Calculated properties

Na2BeB2O5 [C2/c], sodium-site vanadium / DFT-HSE06 / transition level above valence band (+2/+1) 2.33 eV / transition level below conduction band (+2/+1) 4.43 eV / transition level above valence band (+1/0) 6.06 eV / transition level below conduction band (+1/0) 0.70 eV / transition level above valence band (0/-2) 6.09 eV / transition level below conduction band (0/-2) 0.67 eV
NiRhZnSn [F-43m] / DFT-r2SCAN / states at Fermi level with spin-orbit coupling 0.61 per eV per atom
kesterite Ag2ZnGeSe4, Tm substitutional on Ag, 2c position, (x, y, z) = (0, 0.5, 0.25) / r2SCAN with HSE06 band edges (remark: further charges may be stable) / emission width at 300 K (hole capture at charge 0) 0.33 eV
Zr2Pt2Se5Te3 [P3m1], +2.4% biaxial strain in the (0001) plane / rev-vdW-DF2 / volume 25.4 Å³/atom
Ba4Pt [Pm-3m] / DFT-r2SCAN / states at Fermi level with spin-orbit coupling 0.87 per eV per atom
ilmenite-type NiMnO3, (0001) slab / r2SCAN+U / surface energy 1.05 J/m2
CuAu-ordered Ga0.5Al0.5N, under an applied pressure of 12 GPa / PET-OMAD-S (machine-learned potential) / volume 10.3 Å³/atom
Rb2CaSnBr6 [P21/c], 119Sn Mössbauer resonance / r2SCAN+rVV10 / isomer shift against CaSnO3 or SnO2 (Sn) 4.25 mm/s / quadrupole splitting (Sn) -0.09 mm/s / field gradient Vzz (Sn) 1.08 ×10²¹ V/m² / field gradient's asymmetry (Sn) 0.44
Cs4PoO4 [P-1] / r2SCAN+rVV10 / mean electron mass 4.00 m_e
KLiZnSe2 [I-4m2] / DFT-PBEsol / lowest optical phonon at the zone centre (negative if imaginary) 79.88 cm⁻¹ / mean electronic relative permittivity 5.313 / long-wavelength refractive index (mean over directions) 2.305
PbCuAsO4 [P-1] / DFT-r2SCAN / elastic constant (C11) 74.5 GPa / elastic constant (C12) 37.3 GPa / elastic constant (C13) 26.7 GPa / elastic constant (C22) 70.2 GPa / elastic constant (C23) 15.0 GPa / elastic constant (C33) 60.1 GPa
a-Ti0.28W0.28Co0.27N0.17 / DFT-r2SCAN (remark: a learned potential made the glass) / harmonic heat capacity (100 K) 0.150 J/(g K) / harmonic heat capacity (150 K) 0.200 J/(g K) / harmonic heat capacity (200 K) 0.230 J/(g K) / harmonic heat capacity (250 K) 0.249 J/(g K) / harmonic heat capacity (300 K) 0.262 J/(g K) / harmonic heat capacity (400 K) 0.276 J/(g K)
Mg6Ga2Al [C2/m] / DFT-r2SCAN / states at the Fermi level 0.36 per eV per atom
Ni6PtSb [P-6m2] / DFT-r2SCAN / mean Bader charge (Ni) 0.06 e / mean Bader charge (Pt) -0.67 e / mean Bader charge (Sb) 0.32 e
HfOSe [P213] / DFT-r2SCAN / volume 16.3 Å³/atom
CmSeCl [Pnma] / r2SCAN shifted to the HSE06 gap / computed onset above band gap 0.51 eV / onset of direct absorption at 10 per μm 2.97 eV / direct absorption at 589 nm 0.00 per μm / efficiency of an ideal solar cell 0.5 μm thick by direct absorption 7.3 %